Cs₂VF₆ in Cmcm, orthorhombic by r²SCAN+U -> bulk elastic modulus 27 GPa
Au₃VS₃Se in R3m, rhombohedral by PBEsol -> bulk elastic modulus 42 GPa
KMoO₃(OH) in P2₁2₁2₁, orthorhombic by r2SCAN -> bulk elastic modulus 21 GPa
PbGe₂I₆ in R3̄, rhombohedral by r²SCAN+rVV10 -> bulk elastic modulus 17 GPa
Ca₆Zn₅Ge in Cmmm, orthorhombic by r2SCAN -> bulk elastic modulus 39 GPa
ZnBeTe₂ in I4̄2d, tetragonal by r2SCAN -> bulk elastic modulus 54 GPa
Y₅RuCu₄ in P4/mmm, tetragonal by r2SCAN -> bulk elastic modulus 81 GPa
ZnBe₃O₄ in I4̄2m, tetragonal by r2SCAN -> bulk elastic modulus 202 GPa
ZnC4H4Se4 in C2 by PBEsol -> bulk elastic modulus 16 GPa
TiNi2Al in P63/mmc by PBEsol -> bulk elastic modulus 171 GPa
La₂Rh in R3̄m, rhombohedral by PET-OMat-S (machine-learned potential) -> bulk elastic modulus 20 GPa
C₁₀H₈N₂O in P1̄, triclinic by r²SCAN+rVV10 -> bulk elastic modulus 11 GPa
Chevrel-phase NdMo₆Se₈ by r2SCAN -> bulk elastic modulus 77 GPa
Y₃Ag₂Au in P4/mmm, tetragonal by r2SCAN -> bulk elastic modulus 79 GPa
Fe₄Ni₃Pt₄ in Immm, orthorhombic by r2SCAN -> bulk elastic modulus 212 GPa
YTaRu2 in Fm-3m by r2SCAN -> bulk elastic modulus 190 GPa
Y₃Rh₃InSn₂ in Amm2, orthorhombic by r2SCAN -> bulk elastic modulus 112 GPa
LiSbS2 in R-3 by r2SCAN -> bulk elastic modulus 22 GPa
Fe₂Co₇ in P3̄1m, trigonal by MACE-MPA-0 (machine-learned potential) -> bulk elastic modulus 153 GPa
Ba₂CuZn₂P₃ in P6₃/mmc, hexagonal by r2SCAN -> bulk elastic modulus 64 GPa
SrRhIrGa2 in I-4m2 by r2SCAN -> bulk elastic modulus 90 GPa
LiBiF₄ in I4₁/a, tetragonal by r2SCAN -> bulk elastic modulus 79 GPa
HgMn4Te4 in P4/nmm by r²SCAN+rVV10 -> bulk elastic modulus 19 GPa
K₃Rh(C₂O₄)₂Cl₂·4H₂O in C2/m, monoclinic by r2SCAN -> bulk elastic modulus 24 GPa